Calculated properties

When Ba₇Fe₂O₁₀ (space group I4/mmm) is calculated with PET-OMat, harmonic, at constant volume, on a structure that the potential relaxed and DFT didn't, the lattice specific heat C_v at 298 K (harmonic phonons, ML potential) is 426 J/(mol K). When YNiH₃ (space group Cmcm) (element: Ni) is calculated with a learned potential, harmonic, at constant volume, on a structure that the potential relaxed and DFT didn't, the lattice specific heat C_v at 298 K (harmonic phonons, ML potential) is 61.0 J/(mol K). We ran a learned potential, harmonic, at constant volume, on a structure that the potential relaxed and DFT didn't on HfZr2 (space group C2/m) and found that its lattice specific heat C_v at 298 K (harmonic phonons, ML potential) is 72.3 J/(mol K). We ran a learned potential, harmonic, at constant volume, on a structure that the potential relaxed and DFT didn't on Ca₂PdPt₂Be (space group C2/m) (element: Be) and found that its lattice specific heat C_v at 298 K (harmonic phonons, ML potential) is 139.2 J/(mol K). We ran a learned potential, harmonic, at constant volume, on a structure that the potential relaxed and DFT didn't on Pd2InAl (space group Fm-3m) and found that its lattice specific heat C_v at 298 K (harmonic phonons, ML potential) is 95.2 J/(mol K). We ran a learned potential, harmonic, at constant volume, on a structure that the potential relaxed and DFT didn't on SrAgAs (space group P6₃/mmc) (element: Sr) and found that its lattice specific heat C_v at 298 K (harmonic phonons, ML potential) is 72.6 J/(mol K). When Ta₄NiBeH₃ (space group C2) (element: H) is calculated with a learned potential, harmonic, at constant volume, on a structure that the potential relaxed and DFT didn't, the lattice specific heat C_v at 298 K (harmonic phonons, ML potential) is 142.2 J/(mol K). We ran a learned potential, harmonic, at constant volume, on a structure that the potential relaxed and DFT didn't on Y₂SeS₂ (space group Fddd) and found that its lattice specific heat C_v at 298 K (harmonic phonons, ML potential) is 115.5 J/(mol K). When BaSrTiO₄ (space group I4mm) is calculated with a learned potential, harmonic, at constant volume, on a structure that the potential relaxed and DFT didn't, the lattice specific heat C_v at 298 K (harmonic phonons, ML potential) is 144.2 J/(mol K). We ran PET-MAD, harmonic, at constant volume, on a structure that the potential relaxed and DFT didn't on KTi₄As₅ (space group P6̄m2) and found that its lattice specific heat C_v at 298 K (harmonic phonons, ML potential) is 233 J/(mol K). We ran a learned potential, harmonic, at constant volume, on a structure that the potential relaxed and DFT didn't on CsSbS₂ (space group C2/c) and found that its lattice specific heat C_v at 298 K (harmonic phonons, ML potential) is 94.0 J/(mol K). We ran a learned potential, harmonic, at constant volume, on a structure that the potential relaxed and DFT didn't on LiRuAl2 (space group Fm-3m) and found that its lattice specific heat C_v at 298 K (harmonic phonons, ML potential) is 85.2 J/(mol K). When Ir₂AlGe₂ (space group P3̄m1) (element: Ge) is calculated with a learned potential, harmonic, at constant volume, on a structure that the potential relaxed and DFT didn't, the lattice specific heat C_v at 298 K (harmonic phonons, ML potential) is 116.5 J/(mol K). We ran a learned potential, harmonic, at constant volume, on a structure that the potential relaxed and DFT didn't on Li2WO4 (space group P21/c) and found that its lattice specific heat C_v at 298 K (harmonic phonons, ML potential) is 126.0 J/(mol K). When Na2CN2 (space group I4/mmm) is calculated with a learned potential, harmonic, at constant volume, on a structure that the potential relaxed and DFT didn't, the lattice specific heat C_v at 298 K (harmonic phonons, ML potential) is 91.5 J/(mol K). We ran a learned potential, harmonic, at constant volume, on a structure that the potential relaxed and DFT didn't on BiRhO₃ (space group Pnma) and found that its lattice specific heat C_v at 298 K (harmonic phonons, ML potential) is 99.5 J/(mol K).